{"compound": "Rb4AuBr2Cl", "space_group": "P2/m", "method": "PBEsol", "polycrystalline shear modulus in the Voigt-Reuss-Hill approximation [GPa]": 6.73, "VRH-averaged elastic modulus E [GPa]": 17.33, "Poisson's ratio (Hill)": 0.288, "longitudinal sound speed in the polycrystalline material [km/s]": 2.402, "transverse acoustic velocity vT in polycrystalline form [km/s]": 1.311}
{"compound": "NaLi4I5", "space_group": "I4/mmm", "method": "r2SCAN+rVV10", "5p orbital population per I atom (occupied states)": 5.7, "centre of gravity of the occupied I 5p states with respect to the top of the valence band [eV]": -1.30}
{"compound": "VNi14Ga", "space_group": "P4/mmm", "method": "r²SCAN", "smallest nickel–nickel separation d_min [Å]": 2.45, "nearest-neighbour Ni–Ga distance [Å]": 2.48, "nearest-neighbour V–Ni distance [Å]": 2.48}
{"compound": "ZrCo4Au", "space_group": "F-43m", "method": "r²SCAN", "ρ_calc [g/cm3]": 10.8}
{"compound": "Mg3Rh2Sn2", "space_group": "R-3m", "method": "r²SCAN", "stiffness coefficient c11 [GPa]": 182, "stiffness coefficient c12 [GPa]": 125, "stiffness coefficient c13 [GPa]": 40.1, "stiffness coefficient c33 [GPa]": 139, "stiffness coefficient c44 [GPa]": 26.2, "stiffness coefficient c14 [GPa]": -3.4}
{"compound": "BaHfSi3O9", "space_group": "P-6c2", "system": "hafnium-on-silicon antisite defect", "method": "r2SCAN with HSE06 band edges", "(+1/0) level relative to the valence band maximum [eV]": 0.95, "donor ionization energy (+1/0) [eV]": 5.53, "(0/-2) level relative to the valence band maximum [eV]": 5.92, "(0/-2) level's depth below the conduction band minimum [eV]": 0.55}
{"compound": "AgCd2AlS4", "space_group": "I-42m", "method": "HSE06", "magnetic moment per atom [μB per atom]": 0.0}
{"compound": "Mg2Mn3O8", "space_group": "C2/m", "system": "at 300 K", "method": "r2SCAN+U", "lattice contribution to the thermal conductivity parallel to a [W m-1 K-1]": 13, "b-axis lattice thermal conductivity [W m-1 K-1]": 19, "lattice thermal conductivity along the c axis [W m-1 K-1]": 23}
{"compound": "LaPd6Sb3", "space_group": "P1", "method": "r²SCAN", "average volume per atom [Å³/atom]": 20}
{"compound": "Hf2(CN2)N2", "space_group": "P-3m1", "method": "r²SCAN", "dominant Raman mode frequency [cm-1]": 191, "integrated intensity of the strongest Raman line as a percentage of the total": 38, "scattering efficiency of the strongest Raman line [×10⁻⁹ per cm per sr]": 1000, "Raman scattering efficiency dS/dΩ summed over all modes [×10⁻⁹ per cm per sr]": 2700, "average high-frequency dielectric constant ε∞": 5.95}
{"compound": "MoS2(0001) (P63/mmc)/CoAsS(120) (Pca21)", "method": "r2SCAN+rVV10 with HSE06 band edges", "valence band offset Ev(MoS2) − Ev(CoAsS) [eV]": 0.12, "conduction band offset Ec(MoS2) − Ec(CoAsS) [eV]": -0.22}
{"compound": "TiSn3S8", "space_group": "P2/m", "system": "sheet, 2 layers", "method": "rev-vdW-DF2", "cleaving energy [J/m^2]": 0.3}